## Mo2SSe3 (P3m1), -3% biaxial strain in the (0001) plane
rev-vdW-DF2 results
energy relative to the unstrained cell: 27.44 meV/atom
mean in-plane stress, positive in tension: -7.614 GPa

## La2PdN (#63)
r2SCAN meta-GGA results
field gradient Vzz (N): -2.55 ×10²¹ V/m²
field gradient's asymmetry (N): 0.04
quadrupole coupling size (N): 1.26 MHz
highest NQR line (N): 0.961 MHz

## SiPH6F (#160)
RS-DDH results
calculated band gap: 8.15 eV

## In2Te (#166), at 4 gigapascals
MACE-MPA-0 (machine-learned potential) results
volume: 28.5 Å³/atom